We ran r²SCAN on lithium niobite in R3m, No. 160 (at 600 K) and found that its κ$_{L}$ is 8.5 W m-1 K-1, its isotope-pure lattice thermal conductivity (LTC) is 8.5 W m-1 K-1, its lattice contribution to the thermal conductivity with 100 nm grains is 7.1 W m-1 K-1, its lattice thermal diffusivity α$_{L}$ is 2.1 mm²/s, its C$_{V}$ per unit volume is 3.98 MJ/(m³ K) and its heat-capacity-weighted phonon–phonon linewidth in per cent of frequency is 5.7.
We ran r²SCAN on MgHfN$_{2}$ in R$\bar{3}$m, No. 166 (at 600 K) and found that its lattice thermal conductivity (κ$_{l}$) along [100] is 9.4 W m-1 K-1, its b-direction phonon thermal conductivity k$_{ph}$ is 9.4 W m-1 K-1 and its lattice thermal conductivity κ$_{l}$ in the c direction is 5.5 W m-1 K-1.
We ran r2SCAN+rVV10 on AlBS$_{3}$ in Cmc2$_{1}$, No. 36 (at 600 K) and found that its κ$_{L}$ is 8.6 W m-1 K-1, its isotope-pure lattice thermal conductivity (LTC) is 8.6 W m-1 K-1, its lattice contribution to the thermal conductivity with 100 nm grains is 6.0 W m-1 K-1, its lattice thermal diffusivity α$_{L}$ is 3.7 mm²/s, its C$_{V}$ per unit volume is 2.32 MJ/(m³ K) and its heat-capacity-weighted phonon–phonon linewidth in per cent of frequency is 2.3.
We ran r2SCAN+U on CsNi$_{2}$F$_{6}$ in Fd$\bar{3}$m, No. 227 (at 300 K) (remark: metallic, and in good metals electrons carry most of the heat; the lattice part leaves out scattering by electrons, so may be too high) and found that its κ$_{L}$ is 2.0 W m-1 K-1, its isotope-pure lattice thermal conductivity (LTC) is 2.0 W m-1 K-1, its lattice contribution to the thermal conductivity with 100 nm grains is 1.9 W m-1 K-1, its lattice thermal diffusivity α$_{L}$ is 0.82 mm²/s, its C$_{V}$ per unit volume is 2.47 MJ/(m³ K) and its heat-capacity-weighted phonon–phonon linewidth in per cent of frequency is 4.1.
When barium aluminum tantalate in Fm$\bar{3}$m, No. 225 (at 600 K) is calculated with r²SCAN, the κ$_{L}$ is 4.2 W m-1 K-1, the isotope-pure lattice thermal conductivity (LTC) is 4.2 W m-1 K-1, the lattice contribution to the thermal conductivity with 100 nm grains is 3.3 W m-1 K-1, the lattice thermal diffusivity α$_{L}$ is 1.4 mm²/s, the C$_{V}$ per unit volume is 3.06 MJ/(m³ K) and the heat-capacity-weighted phonon–phonon linewidth in per cent of frequency is 4.2.
We ran r²SCAN on Ag$_{2}$MgSiS$_{4}$ in I$\bar{4}$2m, No. 121 (at 300 K) and found that its κ$_{L}$ is 1.2 W m-1 K-1, its isotope-pure lattice thermal conductivity (LTC) is 1.2 W m-1 K-1, its lattice contribution to the thermal conductivity with 100 nm grains is 0.99 W m-1 K-1, its lattice thermal diffusivity α$_{L}$ is 0.70 mm²/s, its C$_{V}$ per unit volume is 1.69 MJ/(m³ K) and its heat-capacity-weighted phonon–phonon linewidth in per cent of frequency is 5.2.
We ran r²SCAN on Hf$_{2}$ZrPt$_{4}$Sb$_{4}$ in I$\bar{4}$2m, No. 121 (at 600 K) and found that its κ$_{L}$ is 4.0 W m-1 K-1, its isotope-pure lattice thermal conductivity (LTC) is 4.0 W m-1 K-1, its lattice contribution to the thermal conductivity with 100 nm grains is 2.5 W m-1 K-1, its lattice thermal diffusivity α$_{L}$ is 2.2 mm²/s, its C$_{V}$ per unit volume is 1.78 MJ/(m³ K) and its heat-capacity-weighted phonon–phonon linewidth in per cent of frequency is 1.1.
When CuAlSeS in I2$_{1}$2$_{1}$2$_{1}$, No. 24 (at 300 K) is calculated with r²SCAN, the lattice thermal conductivity (κ$_{l}$) along [100] is 5.3 W m-1 K-1, the b-direction phonon thermal conductivity k$_{ph}$ is 5.0 W m-1 K-1 and the lattice thermal conductivity κ$_{l}$ in the c direction is 5.2 W m-1 K-1.
When Sc$_{2}$SeO$_{6}$ in P321, No. 150 (at 300 K) is calculated with r²SCAN, the lattice thermal conductivity (κ$_{l}$) along [100] is 4.9 W m-1 K-1, the b-direction phonon thermal conductivity k$_{ph}$ is 4.9 W m-1 K-1 and the lattice thermal conductivity κ$_{l}$ in the c direction is 6.8 W m-1 K-1.
When NiMnTeO$_{6}$ in P4$_{2}$nm, No. 102 (at 300 K) is calculated with r2SCAN+U, the lattice thermal conductivity (κ$_{l}$) along [100] is 26 W m-1 K-1, the b-direction phonon thermal conductivity k$_{ph}$ is 26 W m-1 K-1 and the lattice thermal conductivity κ$_{l}$ in the c direction is 31 W m-1 K-1.
We ran r²SCAN on CuAu$_{2}$F$_{8}$ in P2$_{1}$/c, No. 14 (at 300 K) and found that its lattice thermal conductivity (κ$_{l}$) along [100] is 3.0 W m-1 K-1, its b-direction phonon thermal conductivity k$_{ph}$ is 1.7 W m-1 K-1 and its lattice thermal conductivity κ$_{l}$ in the c direction is 1.9 W m-1 K-1.
When Sr6Sb2AsP in P21/c (at 300 K) is calculated with r2SCAN+rVV10, the lattice thermal conductivity (κ$_{l}$) along [100] is 0.59 W m-1 K-1, the b-direction phonon thermal conductivity k$_{ph}$ is 0.71 W m-1 K-1 and the lattice thermal conductivity κ$_{l}$ in the c direction is 0.67 W m-1 K-1.
When Cd$_{2}$GeAs$_{4}$ in Pnma, No. 62 (at 300 K) is calculated with r²SCAN, the lattice thermal conductivity (κ$_{l}$) along [100] is 2.4 W m-1 K-1, the b-direction phonon thermal conductivity k$_{ph}$ is 3.7 W m-1 K-1 and the lattice thermal conductivity κ$_{l}$ in the c direction is 3.0 W m-1 K-1.
We ran r²SCAN on strontium aluminate in P2$_{1}$, No. 4 (at 300 K) and found that its κ$_{L}$ is 2.7 W m-1 K-1, its isotope-pure lattice thermal conductivity (LTC) is 2.7 W m-1 K-1, its lattice contribution to the thermal conductivity with 100 nm grains is 2.1 W m-1 K-1, its lattice thermal diffusivity α$_{L}$ is 1.3 mm²/s, its C$_{V}$ per unit volume is 2.11 MJ/(m³ K) and its heat-capacity-weighted phonon–phonon linewidth in per cent of frequency is 2.2.
When Sr3LaMnCrO8 in Amm2 (at 300 K) is calculated with r2SCAN+U, the κ$_{L}$ is 5.9 W m-1 K-1, the isotope-pure lattice thermal conductivity (LTC) is 6.0 W m-1 K-1, the lattice contribution to the thermal conductivity with 100 nm grains is 3.8 W m-1 K-1, the lattice thermal diffusivity α$_{L}$ is 2.3 mm²/s, the C$_{V}$ per unit volume is 2.57 MJ/(m³ K) and the heat-capacity-weighted phonon–phonon linewidth in per cent of frequency is 2.3.
We ran r²SCAN on lithium zirconium nitride in P$\bar{3}$m1, No. 164 (at 600 K) and found that its lattice thermal conductivity (κ$_{l}$) along [100] is 7.1 W m-1 K-1, its b-direction phonon thermal conductivity k$_{ph}$ is 7.1 W m-1 K-1 and its lattice thermal conductivity κ$_{l}$ in the c direction is 3.8 W m-1 K-1.